Calculated properties

Formula & Symmetry & Method & Remark & Result \\
\hline
tetragonal TbRu₂Ge₂ & I4/mmm & r²SCAN & 4f moments left out & total magnetic moment 0.00 μB/formula unit \\
Ba2MnF6 & I4/mmm & r2SCAN+U & - & net moment 0.00 μB/formula unit \\
CeAsO$_3$ & No. 11 & r2SCAN+U & - & total magnetic moment 1.0 μB per formula unit \\
NaLiV$_2$Cl$_6$ & No. 149 & r2SCAN+U & - & net magnetic moment per f.u. 0.00 Bohr magnetons \\